First-principles data

crystal, space group, theory, remark, result
RbSnI₃, P2₁3, r2SCAN+rVV10, -, net magnetic moment 0.00 μB per formula unit
Pd3Pt5Au4, P4/mmm, r²SCAN, the magnetic order is undecided, net moment 1.87 μB per formula unit
BaSrMgWO₆, F4̄3m, r2SCAN+U, -, magnetic moment per formula unit 0.00 μB
Cs₃NaU₂S₆, C2/m, r2SCAN+rVV10, -, total magnetic moment 4.00 μB/formula unit
Y5FeNi, Cc, r²SCAN, -, total magnetic moment 0.00 μB/formula unit
Y₃Th₅Ru₈, Pm3̄m, r2SCAN+rVV10, -, magnetic moment per formula unit 0.00 μB
Gd₄NiHf₂O₁₂, P1, r²SCAN, the magnetic order is undecided, net magnetic moment 0.00 μB per formula unit
Fe₃Ni₂, Fmmm, GGA-PBEsol, another spin order may be lower, net magnetic moment 8.30 μB per formula unit
B19 MoIr, Pmma, r²SCAN, -, magnetic moment 0.00 μB/formula unit
BaSiF₆, R3̄m, PBE0, -, total spin moment 0.00 μB per formula unit
RuInO₄, P2₁/c, r²SCAN, other calculations of this phase find no net moment, net moment per formula unit 2.87 μB
monoclinic AlNbO₄, -, r²SCAN, -, total magnetic moment 0.00 μB/formula unit
CrAs, Pnma, vdW-DF-cx, in its own antiferromagnetic order, magnetic moment per formula unit 0.00 μB
Mn₆Sn₂CN, C2/m, BEEF-vdW, another spin order may be lower, net magnetic moment 13.16 μB per formula unit
Cu₂HfTeS₂, C2/m, r²SCAN, -, net magnetic moment 0.00 μB per formula unit
Na₄UO₅, I4/m, r²SCAN, -, magnetic moment 0.00 μB/formula unit